DFT results

Task: estimate the r²SCAN+rVV10 result for MnNpTe4Tl2 in P2/m, #10.
Answer: magnitude of the Mn spin magnetic moment with spin-orbit coupling 4.47 μ_B, magnitude of the Np spin magnetic moment with spin-orbit coupling 3.21 μ_B and net spin moment with SOC 7.90 μB per formula unit

Task: estimate the r2SCAN meta-GGA result for Fr2Np2O7 in C2/m, #12.
Answer: magnitude of the Np spin magnetic moment with spin-orbit coupling 0.79 μ_B

Task: estimate the r2SCAN meta-GGA result for K2MgNpO6 in Fm-3m, #225.
Answer: magnitude of the O spin magnetic moment with spin-orbit coupling 0.08 μ_B and net spin moment with SOC 0.54 μB per formula unit

Q: What does r²SCAN+rVV10 give for Ba3PuS9U2 in C2/m, #12?
A: The magnitude of the U spin magnetic moment with spin-orbit coupling is 1.44 μ_B, the magnitude of the Pu spin magnetic moment with spin-orbit coupling is 4.26 μ_B and the net spin moment with SOC is 7.57 μB per formula unit.

Task: estimate the r2SCAN meta-GGA result for AlGdPt2Si in P4/nmm, #129.
Answer: magnitude of the Gd spin magnetic moment with spin-orbit coupling 7.10 μ_B

Q: What does r²SCAN+rVV10 give for Mn3RbSb5 in P6/mmm, #191?
A: The magnitude of the Mn spin magnetic moment with spin-orbit coupling is 3.22 μ_B.

Task: estimate the r2SCAN meta-GGA result for FeO6PuTl in P-31c, #163.
Answer: magnitude of the Fe spin magnetic moment with spin-orbit coupling 3.79 μ_B and magnitude of the Pu spin magnetic moment with spin-orbit coupling 1.99 μ_B

Q: What does r2SCAN meta-GGA give for Li4P4SrYb2 in Immm, #71?
A: The magnitude of the Yb spin magnetic moment with spin-orbit coupling is 0.10 μ_B and the net spin moment with SOC is 0.20 μB per formula unit.

Task: estimate the r²SCAN+U result for Br6Cs3Np in P21/c, #14.
Answer: magnitude of the Np spin magnetic moment with spin-orbit coupling 3.65 μ_B and net spin moment with SOC 3.88 μB per formula unit

Q: What does r²SCAN+rVV10 give for AsCl2Pu2 in P-3m1, #164?
A: The magnitude of the Pu spin magnetic moment with spin-orbit coupling is 4.85 μ_B and the net spin moment with SOC is 10.70 μB per formula unit.

Task: estimate the r2SCAN meta-GGA result for CoPt2Cu in Pmmm.
Answer: magnitude of the Co spin magnetic moment with spin-orbit coupling 2.23 μ_B, magnitude of the Pt spin magnetic moment with spin-orbit coupling 0.25 μ_B and net spin moment with SOC 2.66 μB per formula unit